Calculated properties

| formula | space group | case | functional | remark | result |
|---|---|---|---|---|---|
| Rb3Tl3CuCl8 | C2/m | - | r2SCAN+U+rVV10 | - | principal component of the electric field gradient at the copper site 21.3 ×10²¹ V/m²; asymmetry parameter η of the Cu EFG tensor 0.04; size of the Cu NMR quadrupolar coupling C$_{Q}$ 113 MHz; Cu NQR frequency ν$_{NQR}$ (highest line) 56.6 MHz |
| Y$_{2}$MnRh$_{4}$Ge$_{3}$ | #115 | - | DFT (r2SCAN) | - | incompressibility 146 GPa |
| CsMnBi | P4/nmm | - | r2SCAN+rVV10 | - | shear elastic modulus 12 GPa; Young's modulus 29 GPa |
| AgNaCu$_{2}$Se$_{2}$ | #164 | - | DFT-PBEsol | - | frequency of the lowest Γ-point optical mode (negative values denote imaginary frequencies) 52.77 1/cm |
| ZnHgBi$_{2}$As$_{2}$ | #6 | - | PET-OMat-S (machine-learned potential) | - | E$_{form}$ 0.10 eV/atom |
| Sc$_{2}$CuGa$_{2}$ | #127 | - | DFT (r2SCAN) | - | mean atomic volume 17.7 Å3/atom |
| Ni$_{1.167}$Zn$_{1.833}$V$_{2}$O$_{8}$ | #64 | random solid solution | r2SCAN+U | - | average Ni–O bond length 2.06 Å; average Zn–O bond length 2.09 Å |
| PrPtSn | P-62m | - | DFT (r2SCAN) | - | average Bader charge of Pr 1.57 e; average Bader charge of Pt -1.58 e; average Bader charge of Sn 0.02 e |
| Rb$_{2}$LaPuO$_{6}$ | #225 | - | r2SCAN shifted to the HSE06 gap | - | photon energy hν at the 10 per micron onset of direct absorption 3.47 eV; direct optical absorption coefficient α at λ = 589 nm 0.00 per μm; ideal PCE at 0.5 μm absorber thickness (direct transitions only) 1.8 % |
| TaNbSi2P2 | P4mm | - | DFT (r2SCAN) | - | shortest Si–Si bond length 2.42 Å; shortest Nb–P distance 2.62 Å; shortest Ta–P distance 2.62 Å |
| BiMg$_{2}$ScO$_{6}$ | #146 | - | DFT (r2SCAN) | - | mean vibrational wavenumber of the Bi sublattice 161 1/cm; mean vibrational wavenumber of the Mg sublattice 322 1/cm; mean vibrational wavenumber of the Sc sublattice 279 1/cm; mean vibrational wavenumber of the O sublattice 428 1/cm |
| SrCa2Mg | P4mm | - | DFT (r2SCAN) | - | imaginary part of the dielectric constant due to interband transitions at 3 eV 3.5; imaginary part of the dielectric constant due to interband transitions at 5 eV 2.3 |
| CdBeS2 | Pna21 | N on S's site, site 4a at 0.05 0.6 0.66, in the growth that favours it most | r2SCAN with HSE06 band edges | - | energy of formation for net charge +1 with the electron chemical potential at the VBM 2.46 eV; energy of formation for net charge 0 with the electron chemical potential at the VBM 3.01 eV; energy of formation for net charge -1 with the electron chemical potential at the VBM 3.71 eV |
| Sr$_{4}$CaF$_{10}$ | #87 | - | DFT (r2SCAN) | - | elastic constant C$_{11}$ 130 GPa; elastic constant C$_{12}$ 51.3 GPa; elastic constant C$_{13}$ 48.3 GPa; elastic constant C$_{33}$ 134 GPa; elastic constant C$_{44}$ 32.1 GPa; elastic constant C$_{66}$ 36.1 GPa |
| CaY$_{2}$Au$_{4}$In | #166 | - | DFT (r2SCAN) | - | principal component of the electric field gradient at the calcium site -1.06 ×10²¹ V/m²; asymmetry parameter η of the Ca EFG tensor 0.00; size of the Ca NMR quadrupolar coupling C$_{Q}$ 1.05 MHz; Ca NQR frequency ν$_{NQR}$ (highest line) 0.225 MHz; principal component of the electric field gradient at the yttrium site 1.54 ×10²¹ V/m²; asymmetry parameter η of the Y EFG tensor 0.00 |
| GdHAt$_{2}$ | #194 | - | r2SCAN+rVV10 | - | calculated band-gap energy 2.46 eV |
| roterbärite (BiCuPdSe$_{3}$) | - | - | DFT (r2SCAN) | - | conduction-band effective mass 0.41 m_0 |
| AgCuZnSiTe4 | I-4 | P on Si's site, in the growth that favours it most | r2SCAN+rVV10 with HSE06 band edges | - | formation energy with the Fermi level at midgap 1.44 eV |
| CoC4O4·4H2O | C2/c | - | r2SCAN+U+rVV10 | - | electron DOS mass m$_{de}$ 5.4 m_0; electron effective density of states (Nc) at room temperature 3.2e+20 cm^-3; spacing of the two lowest conduction bands in the spin channel of the CBM 0.08 eV; hole effective mass 2.2 m_0; hole density-of-states effective mass 2.8 m_0; N$_{V}$ (300 K) 1.2e+20 cm^-3 |
| HfZrCu$_{2}$Sn$_{4}$ | #99 | - | rVV10 | - | DOS within ~0.4 eV of E$_{F}$ 0.424 states/eV per atom |
| orthorhombic CsCaI3 | Pnma | - | r2SCAN shifted to the HSE06 gap with spin–orbit coupling | - | photon energy hν at the 1 per micron onset of direct absorption 4.92 eV; calculated absorption threshold measured from the band-gap energy 0.07 eV; photon energy hν at the 10 per micron onset of direct absorption 5.24 eV; direct optical absorption coefficient α at λ = 589 nm 0.00 per μm; ideal PCE at 0.5 μm absorber thickness (direct transitions only) 0.0 % |
| K8CaPo6 | I-42m | - | r2SCAN+rVV10 | - | n(K 3p) per atom summed over filled states 6.0; DOS-weighted average of E − E$_{F}$ over occupied K 3p states -13.84 eV; n(Po 6p) per atom summed over filled states 5.1; DOS-weighted average of E − E$_{F}$ over occupied Po 6p states -0.73 eV |
| A15 V$_{3}$Ge | - | Mn substituting for Ge (Mn$_{\mathrm{Ge}}$), 1 in 8 | DFT (r2SCAN) | - | a-axis length 4.722 Å; ⟨d⟩ from the doped site to its 12 NNs 2.602 Å; change in cell volume per atom -0.911 % |
| ZnTl2SiP4 | I-42m | - | B3LYP+SOC | without LO-TO splitting | maximum zone-center phonon frequency (no LO-TO splitting) 424 1/cm |